Simulation summary

At the DFT (r2SCAN) level, grandidierite (MgAl<sub>3</sub>SiO<sub>6</sub>(BO<sub>3</sub>)) (600 K) shows a wavenumber below which vibrational modes carry 50% of the heat current of 95 cm^-1 and a wavenumber below which vibrational modes carry 90% of the heat current of 281 cm^-1.